Simulation summary

We ran r²SCAN on Sr2NiHfS5 (Cmc21) and found that its energy above hull (E_hull) is 52 meV per atom, its cohesive energy is 5.03 eV per atom, its density is 4.70 g cm⁻³ and its formation energy per atom including spin-orbit coupling is -1.767 eV per atom.
We ran HSE06 with spin–orbit coupling on p-type transport in Al4Sr3O9 (P-1, triclinic) (remark: The holes are so heavy that they may hop rather than move in bands, which the calculation assumes) and found that its thermoelectric power (TEP) at 900 K with doping of 1e+18 per cubic centimetre is 836 μV/K, its thermoelectric power (TEP) at 900 K with doping of 1e+19 per cubic centimetre is 638 μV/K, its thermoelectric power (TEP) at 900 K with doping of 1e+20 per cubic centimetre is 439 μV/K and its thermoelectric power (TEP) at 900 K with doping of 1e+21 per cubic centimetre is 240 μV/K.